Simulation summary

Zr2Al3C4 (space group P63/mmc) by MACE-MPA-0 (machine-learned potential) => cell volume V (Z = 2) 217.6 Å³
LiAgIn2 (space group F-43m) by PBEsol => cell volume V 315.7 Å³, number of atoms in the cell 16
half-Heusler ZrNiSn by r2SCAN => cell volume V 228.5 Å³, number of formula units Z 4
hexagonal ScCo3B2 (space group P6/mmm) by PBEsol => cell volume V 59.53 Å³, number of formula units Z 1, volume per atom 9.922 Å³
trigonal HfTi2Au9 (space group P-3m1) by r²SCAN+D3(BJ) => cell volume V 210.7 Å³, number of atoms in the cell 12, volume per atom 17.55 Å³
tetragonal SnPbSeTe (space group I-4m2) by r2SCAN => cell volume V (16 atoms) 497.9 Å³, volume per atom 31.12 Å³
GaB2 (space group P6/mmm) by PET-OMat-S (machine-learned potential) => cell volume V 29.31 Å³, number of atoms in the cell 3
SnPbS4 (space group P21/c) by r²SCAN+rVV10 => cell volume V 315.1 Å³, number of formula units Z 2